Computed values

## C4H4ClCuN2S in P-1
HSE06 results
calculated bandgap energy: 2.16 eV

## BaCaAl4O8 in P-31m, #162
r²SCAN results
average atomic basin volume of barium from Bader analysis: 22.3 Å^3
average atomic basin volume of calcium from Bader analysis: 12.1 Å^3
average atomic basin volume of aluminum from Bader analysis: 3.5 Å^3
average atomic basin volume of oxygen from Bader analysis: 16.3 Å^3

## rhombohedral antimony, (11-20) surface
r2SCAN+D4 results
E_vac − E_F: 4.57 eV
experimental value: Sb (R-3m): work function = 4.56 eV (mean of literature values, surface cleanliness less certain)

## MgCdZn2S4 in Cm, +2.4% biaxial strain in the (001) plane
PET-OMat-S (machine-learned potential) results
strain energy per atom: 6.607 meV per atom
average in-plane stress (σ_xx + σ_yy)/2 (tensile > 0): 1.947 GPa

## Pm-3m VTc(100) on P42/mnm TiO2(100)
r2SCAN+rVV10 with HSE06 band edges results
remark: this method failed a lab check: a barrier's change between two metals on one substrate
n-type Schottky barrier: 0.48 eV
p-type Schottky barrier: 2.89 eV

## CsCeScS5 in Cmcm, #63
r2SCAN+rVV10 results
ΔH_f: -1.84 eV/atom

## Fe2BP3O12 in P63/m
r2SCAN+rVV10 results
a: 7.978 Å
lattice parameter c: 7.403 Å
experimental value: a = 8.035, c = 7.416 Å (hexagonal, single crystal)

## Sr3In5 in Cmcm, #63
r²SCAN results
ρ (I ∥ a) at 300 K: 24 μΩ cm
resistivity ρ_b at T = 300 K: 86 μΩ cm
resistivity ρ_c at T = 300 K: 60 μΩ cm

## W2Pd3Pt4 in C2/m
r²SCAN results
elastic stiffness constant C11: 438 GPa
elastic stiffness constant C12: 234 GPa
elastic stiffness constant C13: 174 GPa
elastic stiffness constant C22: 387 GPa
elastic stiffness constant C23: 220 GPa
elastic stiffness constant C33: 398 GPa

## MgSnN2 (magnesium tin nitride) in I-42d, #122, carbon incorporated on the nitrogen sublattice
r2SCAN with HSE06 band edges results
number of unpaired electrons (q = +1): 2
number of unpaired electrons (q = 0): 1
number of unpaired electrons (q = -1): 0.00

## C in Fd-3m, Mg on C's site next to N on C's site
HSE06 results
(1+/0) thermodynamic transition level above the valence band edge: 1.32 eV
(1+/0) thermodynamic transition level below the conduction band edge: 3.98 eV
(0/1−) thermodynamic transition level above the valence band edge: 2.12 eV
(0/1−) thermodynamic transition level below the conduction band edge: 3.19 eV

## Y6Mg5In in Cmmm, #65
r²SCAN results
temperature coefficient of resistivity at 300 K: 0.36 % per K
specific electrical resistance at 77 K: 8.3 μΩ cm
8 nm wire resistivity at 300 K along the best of three axes: 53 μΩ cm
electronic mean free path λ at T = 300 K weighted by contribution to the current: 4.0 nm
Drude relaxation time at 300 K: 11 fs
electronic heat conductivity λ_e at 300 K by the Wiedemann–Franz–Lorenz law: 15 W m-1 K-1

## double perovskite barium indium niobate, barium-site vacancy
r2SCAN with HSE06 band edges results
remark: further charges may be stable
E_ZPL (electron capture, initial charge -1): 4.40 eV
Franck–Condon shift for electron capture at charge -1: 1.14 eV
average phonon energy ⟨ħω⟩ for electron trapping at a defect of charge -1: 50 meV
Huang–Rhys factor S (lower bound, electron capture, q = -1): 23.1
classical electron capture barrier for charge state -1: 2.32 eV
emission maximum assuming radiative electron capture by a center of charge -1: 3.25 eV

## Y6NiAl2 in P-62m
r²SCAN results
bulk modulus B_0: 57 GPa

## CuGaICl3 in P1, #1
r2SCAN+rVV10 results
Cu 3d orbital occupancy per atom: 9.8
barycentre of the filled part of the Cu 3d band referenced to the valence band edge E_v: -0.53 eV
Ga 4s orbital occupancy per atom: 0.9
barycentre of the filled part of the Ga 4s band referenced to the valence band edge E_v: -9.00 eV
Ga 4p orbital occupancy per atom: 1.6
I 5p orbital occupancy per atom: 5.2

## KPtF6 (potassium hexafluoroplatinate(V)) in R-3m, #166
r²SCAN results
site-resolved magnetic moment (Pt): 0.37 Bohr magnetons
site-resolved magnetic moment (F): 0.08 Bohr magnetons

## SnV4O12 in C2, #5
r²SCAN results
m* of holes at 19° from the normal to (100): 5.2 m_e
hole effective mass along b: 10 m_e
hole eff. mass (19° from c): 22 m_e

## Mg2Ir5AlB2 in P4/mbm, #127
r2SCAN+SOC results
remark: The undoped crystal's own electrons and holes change the coefficient by 10 μV/K or more up to 10²¹ per cm³ at 300 K, up to 10²¹ at 600 K and up to 10²¹ at 900 K, and the second set's often at heavier doping and lower temperature too. Those values hang on the overlap, and on giving electrons and holes the same relaxation time. r2SCAN can close a real gap
intrinsic σ/τ at 300 K: 330 ×10¹⁸ per Ω m s
intrinsic σ/τ at 600 K: 330 ×10¹⁸ per Ω m s
intrinsic σ/τ at 900 K: 330 ×10¹⁸ per Ω m s

## HgCdSe2 in Pmn21, #31
r2SCAN+rVV10 results
shear modulus G: 13.0 GPa
Young's modulus of elasticity: 36.2 GPa
Poisson's coefficient ν: 0.39
mass density: 6.81 g/cm3
inverse volume compressibility: 53.3 GPa
universal elastic anisotropy (A_U): 0.29

## Ca4GeP4 in P42/nmc, #137
r²SCAN results
Ca c-axis RMS displacement at 298 K: 0.110 Å
rms vibrational amplitude of calcium in a direction perpendicular to c at 298 K: 0.098 Å
Ge c-axis RMS displacement at 298 K: 0.081 Å
rms vibrational amplitude of germanium in a direction perpendicular to c at 298 K: 0.086 Å
P c-axis RMS displacement at 298 K: 0.102 Å
rms vibrational amplitude of phosphorus in a direction perpendicular to c at 298 K: 0.091 Å

## LaAu9Ga3 in C2/m, #12
r²SCAN results
average volume per atom: 18.5 A^3/atom

## LaMgCu2Al in I-4m2, #119
r²SCAN results
Mg NQCC (absolute value): 0.345 MHz
highest ν_NQR(Mg): 0.103 MHz
electric field gradient (EFG) V_zz at copper nuclei: 3.12 ×10²¹ V/m²
EFG asymmetry (Cu): 0.43
Cu NQCC (absolute value): 16.6 MHz
highest ν_NQR(Cu): 8.55 MHz

## CrRh2Ir5 in I4/mmm
r²SCAN results
spontaneous magnetization: 0.11 T
spin polarisation P(E_F): 8 %

## C7H6CdN4S2 in P21/c, #14
r2SCAN+rVV10 results
electric field gradient (EFG) V_zz at cadmium nuclei: -4.82 ×10²¹ V/m²
EFG asymmetry (Cd): 0.90

## Mg2Zn2Ti3O10 in C2/c
HSE06 results
calculated direct band gap: 4.56 eV
mass density: 4.31 g/cm3
energy relative to competing phases: 31 meV per atom

## Cu3In2Ga3P2S6 in I-42m, #121
r2SCAN+rVV10 results
net magnetic moment μ: 0.00 Bohr magnetons per atom

## CrNi2Pd in P4/mmm, #123
r²SCAN results
elastic stiffness constant C11: 255 GPa
elastic stiffness constant C12: 136 GPa
elastic stiffness constant C13: 140 GPa
elastic stiffness constant C33: 239 GPa
elastic stiffness constant C44: 123 GPa
elastic stiffness constant C66: 112 GPa

## Y2AgGa in Fm-3m, #225
r²SCAN results
bulk modulus B_0: 73 GPa

## HgI2Br8 in C2/m, #12
r2SCAN+rVV10 results
ΔH_f: -0.13 eV/atom

## K3TlMn2Cl9 in P-3m1
r2SCAN+U+rVV10 results
Tl spin moment magnitude (with SOC): 0.20 Bohr magnetons
Mn spin moment magnitude (with SOC): 4.33 Bohr magnetons

## Sc2SnSiSe6 in P-1, #2
r2SCAN+rVV10 results
average volume per atom: 26.9 A^3/atom

## ZnCdGe2P3As in P1, #1
MACE-MPA-0 (machine-learned potential) results
lowest zone-center optical phonon frequency (negative if imaginary): 63.25 cm^-1